LuCuS2 (P-421m) was studied in DFT-PBEsol, where its cell volume V (8 atoms) equals 149.9 Å³.

AlCr₆P (No. 200) was studied in SevenNet-l3i5 (machine-learned potential), where its cell volume V (8 atoms) equals 92.51 Å³.

Within DFT-r2SCAN, Ga₂GeLaPd (No. 5) is found to have a cell volume V (10 atoms) of 195.6 Å³.

LaP₂Pd₂ (No. 139) was studied in DFT-r2SCAN, where its cell volume V equals 176.4 Å³ and its number of formula units Z equals 2.

LaLuO₇Si₂ (No. 5) was studied in DFT-r2SCAN, where its cell volume V (Z = 2) equals 296.2 Å³.

Within DFT-PBEsol, CuK₂P (No. 63) is found to have a cell volume V of 406.7 Å³ and a number of atoms in the cell of 16.

Within AM05, AlCl₆La (No. 225) is found to have a cell volume V of 1058 Å³ and a number of formula units Z of 4.

O₆PbSn₂Sr (No. 123) was studied in SevenNet-0 (machine-learned potential), where its cell volume V equals 139.6 Å³, its number of formula units Z equals 1 and its volume per atom equals 13.96 Å³.

Within DFT-r2SCAN, infinite-layer SrCuO2 (P4/mmm) is found to have a cell volume V of 52.60 Å³ and a number of formula units Z of 1.

Within DFT-PBE, KMn₂O₆Sn (No. 63) is found to have a cell volume V of 628.0 Å³ and a number of atoms in the cell of 40.

Y4Rh2N (P4/mmm) was studied in DFT-r2SCAN, where its cell volume V equals 140.2 Å³ and its number of atoms in the cell equals 7.

Within optB88-vdW, MoSi₄W (No. 67) is found to have a cell volume V of 335.5 Å³ and a number of formula units Z of 4.